the cobalt cadmium mercury silicide Co<sub>6</sub>CdHg<sub>2</sub>Si<sub>3</sub> (space group #65) was studied in DFT-HSE06, where its calculated band gap equals 0.00 eV. FeV3S6 (space group P6322) was studied in DFT-r2SCAN, where its nearest neighbours (V–S) equals 2.35 Å and its nearest neighbours (Fe–S) equals 2.41 Å. Within r2SCAN with HSE06 band edges, an iron dopant on a zirconium site (Fe<sub>Zr</sub>) in zirconium titanium oxide ZrTiO<sub>4</sub> (space group #13) (remark: further charges may be stable) is found to have a transition level above valence band (0/-1) of 1.47 eV, a transition level below conduction band (0/-1) of 3.28 eV, a transition level above valence band (-1/-2) of 3.31 eV and a transition level below conduction band (-1/-2) of 1.43 eV. Within DFT-r2SCAN, a (20-1)-oriented surface of scandium platinum germanide Sc<sub>3</sub>PtGe<sub>3</sub> (space group #12) is found to have a surface energy of 1.07 J/m2. Within DFT-PBEsol, the Ti-Mn-Co compound Ti<sub>6</sub>MnCo (space group #139) (under 3 GPa pressure) is found to have a volume of 14.2 Å³/atom. MnCoF6 (space group R-3) was studied in DFT-r2SCAN (remark: not the ground state), where its density equals 4.000 g/cm³, its mean distance to the nearest neighbour equals 1.842 Å, its lattice constant a equals 4.990 Å, its lattice constant c equals 13.16 Å and its mean distance from the Co site to its 6 nearest neighbours equals 1.995 Å. CsYCdSe3 (space group Cmcm) was studied in r2SCAN+rVV10, where its mean Bader basin volume (Cs) equals 37.9 Å³, its mean Bader basin volume (Y) equals 15.3 Å³, its mean Bader basin volume (Cd) equals 20.0 Å³ and its mean Bader basin volume (Se) equals 37.7 Å³. Within r2SCAN+rVV10, CsRb2HfBr8 (space group P2/m) is found to have a permittivity at 633 nm (ε1) of 2.7 and a permittivity at 633 nm (ε2) of 0.07.